At the r2SCAN+rVV10 level, Cu(SCN)2 (P-1) shows a phonon contribution to the entropy (T = 50 K) of 21.7 J/(mol K), a phonon contribution to the entropy (T = 100 K) of 58.1 J/(mol K), a phonon contribution to the entropy (T = 200 K) of 121.1 J/(mol K), a phonon contribution to the entropy (T = 298 K) of 168.7 J/(mol K), a phonon contribution to the entropy (T = 600 K) of 267.4 J/(mol K) and a phonon contribution to the entropy (T = 1000 K) of 347.2 J/(mol K).
According to r²SCAN, Mg5Sr2Si3 (P4mm) has an energy above the convex hull of 34 meV atom⁻¹, a cohesion energy of 2.93 eV per atom, a density of states at the Fermi level of 0.22 per eV per atom, a Sommerfeld constant without mass enhancement of 5.2 mJ/(mol K²) and a volumetric mass density of 2.63 g/cm^3.
At the r2SCAN+rVV10 level, BaCu2SiTe4 (I222) shows an energy above the convex hull of 84 meV atom⁻¹, a cohesion energy of 3.70 eV per atom, a density of states at the Fermi level of 0.008 per eV per atom, a Sommerfeld constant without mass enhancement of 0.16 mJ/(mol K²), a volumetric mass density of 5.45 g/cm^3 and an E_form (SOC) of -0.530 eV per atom.
According to r2SCAN+rVV10, VCrSe4 (P2/m) has an energy above the convex hull of 46 meV atom⁻¹, a cohesion energy of 3.99 eV per atom, a density of states at the Fermi level of 0.16 per eV per atom, a Sommerfeld constant without mass enhancement of 2.28 mJ/(mol K²) and a volumetric mass density of 5.55 g/cm^3.
According to r²SCAN, TiPN3 (Amm2) has a constant-volume heat capacity (Cv, 50 K) of 5.5 J/(mol K), a constant-volume heat capacity (Cv, 100 K) of 22.0 J/(mol K), a constant-volume heat capacity (Cv, 200 K) of 54.0 J/(mol K), a constant-volume heat capacity (Cv, 298 K) of 76.5 J/(mol K), a constant-volume heat capacity (Cv, 600 K) of 107.0 J/(mol K) and a constant-volume heat capacity (Cv, 1000 K) of 117.5 J/(mol K).
At the r²SCAN level, TiNbSn4 (I4/mcm) shows an energy above the convex hull of 48 meV atom⁻¹, a cohesion energy of 4.16 eV per atom, a density of states at the Fermi level of 0.65 per eV per atom, a Sommerfeld constant without mass enhancement of 9.12 mJ/(mol K²), a volumetric mass density of 7.53 g/cm^3 and an E_form (SOC) of -0.134 eV per atom.
According to PBEsol+DMFT, Co4SrBaP8 (P4/mmm) (at 3 GPa) has a Sommerfeld constant of 24.16 mJ/(mol K²).
According to r²SCAN, B2 AuCs has a constant-volume heat capacity (Cv, 50 K) of 43.2 J/(mol K), a constant-volume heat capacity (Cv, 100 K) of 48.0 J/(mol K), a constant-volume heat capacity (Cv, 200 K) of 49.4 J/(mol K), a constant-volume heat capacity (Cv, 298 K) of 49.6 J/(mol K), a constant-volume heat capacity (Cv, 600 K) of 49.8 J/(mol K) and a constant-volume heat capacity (Cv, 1000 K) of 49.8 J/(mol K).
According to r²SCAN, Rh5MnB2 (Immm) has an energy above the convex hull of 28 meV atom⁻¹, a cohesion energy of 5.69 eV per atom, a density of states at the Fermi level of 0.68 per eV per atom, a Sommerfeld constant without mass enhancement of 12.88 mJ/(mol K²) and a volumetric mass density of 10 g/cm^3.
At the PBEsol+DMFT level, PtTiSe3Te (P3m1) (on the lattice of HfPtSe3Te) shows a Sommerfeld constant of 5.538 mJ/(mol K²).
According to r²SCAN, SnZnYb (P6_3mc) has an energy above the convex hull of 0.0 meV atom⁻¹, a cohesion energy of 2.86 eV per atom, a density of states at the Fermi level of 0.30 per eV per atom, a Sommerfeld constant without mass enhancement of 2.10 mJ/(mol K²), a volumetric mass density of 8.69 g/cm^3 and an E_form (SOC) of -0.606 eV per atom.
At the r²SCAN level, Ga3MnY3Ge2 (P-62m) shows an energy above the convex hull of 61 meV atom⁻¹, a cohesion energy of 4.25 eV per atom, a density of states at the Fermi level of 0.43 per eV per atom, a Sommerfeld constant without mass enhancement of 9.18 mJ/(mol K²) and a volumetric mass density of 6.31 g/cm^3.
At the r2SCAN, quasi-harmonic to first order, at constant pressure, with the electrons' part, if any level, Ga2Zn15Y2 (R-3m) shows a r2SCAN isobaric heat capacity at 300 K of 473 J/(mol K).
At the r²SCAN level, β-SbO2 shows a constant-volume heat capacity (Cv, 50 K) of 0.34 k_B per atom, a constant-volume heat capacity (Cv, 100 K) of 0.94 k_B per atom, a constant-volume heat capacity (Cv, 200 K) of 1.80 k_B per atom, a constant-volume heat capacity (Cv, 298 K) of 2.27 k_B per atom, a constant-volume heat capacity (Cv, 600 K) of 2.77 k_B per atom and a constant-volume heat capacity (Cv, 1000 K) of 2.91 k_B per atom. Measurements on Sb2O4 (cervantite, Pna21) find a heat capacity of 114.6 J/(mol K) (298.15 K).
At the PBEsol+DMFT level, VZr3S8 (R-3m) shows a Sommerfeld constant of 40.50 mJ/(mol K²).
At the r²SCAN level, Sn4Ni15Ti (P4/mmm) shows an energy above the convex hull of 5 meV atom⁻¹, a cohesion energy of 4.57 eV per atom, a density of states at the Fermi level of 0.47 per eV per atom, a Sommerfeld constant without mass enhancement of 22.0 mJ/(mol K²), a volumetric mass density of 9.47 g/cm^3 and an E_form (SOC) of -0.195 eV per atom.